Computed values

r²SCAN run on MgCdZn2Te3Se (Cm) finished: cell volume V = 475.9 Å³, number of formula units Z = 2, volume per atom = 29.74 Å³
PBEsol run on SrSb2O6 (C2/m, no. 12) finished: unit-cell volume (18 atoms) = 272.0 Å³
PET-OMAD-S+D3(BJ) (machine-learned potential) run on ScInN2 (P3m1) finished: unit-cell volume (4 atoms) = 57.85 Å³
MS-B86bl run on chalcopyrite CdGeP2 (I-42d) finished: unit cell volume = 364.0 Å³, number of formula units Z = 4